[r²SCAN+rVV10] C20H30F6FeP (space group C2/m, monoclinic): convex hull distance ΔE_hull = 55 meV atom⁻¹, atomisation energy per atom = 4.58 eV atom⁻¹, density ρ = 1.57 g/cc
[r2SCAN] zinc(II) hydroxide (space group P212121, orthorhombic): maximum Pockels coefficient r_max = 0.66 pm/V, maximum electro-optic figure of merit n³r = 2.77 pm/V, maximum electro-optic figure of merit n³r/ε (ε along the field) = 0.54 pm/V
[r2SCAN] AlInMgO4 (space group P4122, tetragonal): largest squared electromechanical coupling factor for thickness-shear vibration = 0.0 %, thin-film piezo coefficient e31f (max.) = 0.01 C m⁻², max. energy harvesting FoM = 0 GPa
[r²SCAN+rVV10] niobium diselenide (space group P63/mmc, hexagonal): magnetic moment = 0.00 μB per atom